* SrCaCdTeO6 (Cm): AM05 conventional cell volume 269.5 Å³, number of formula units Z 2
* AlAsP₂Sb₂ (P3m1): PBEsol conventional cell volume (Z = 1) 167.5 Å³
* Pd₃V (Fmmm): HSE06 (remark: doubtful) conventional cell volume (16 atoms) 239.6 Å³, volume per atom 14.98 Å³
* cubic Cl₃CsHg (Pm3̄m): r2SCAN conventional cell volume 151.0 Å³, number of formula units Z 1
* AsGa₃PSb (Cm): SOGGA conventional cell volume 561.7 Å³, number of atoms in the cell 24, volume per atom 23.40 Å³
* B₄C₂MgN₂ (Cmce): r2SCAN conventional cell volume 348.5 Å³, number of atoms in the cell 36
* BaIrSrZn₆ (P3m1): HISS conventional cell volume (Z = 1) 194.6 Å³, volume per atom 21.62 Å³
* F₇NpRb₂ (C2/c): r²SCAN+U conventional cell volume 649.6 Å³, number of atoms in the cell 40, volume per atom 16.24 Å³
* Bi₂NiTi₆ (P6̄2m): HSE06 conventional cell volume (Z = 1) 162.0 Å³, volume per atom 18.00 Å³
* Cu₃PtTm₂ (R3̄m): r2SCAN conventional cell volume (hexagonal axes, Z = 3) 297.2 Å³
* In₄N₄Sc₅Zr₃ (P3m1): r2SCAN conventional cell volume (Z = 1) 276.3 Å³
* As₂CsCu₃Rb₂ (R3̄m): r²SCAN+rVV10 conventional cell volume (hexagonal axes, Z = 3) 649.4 Å³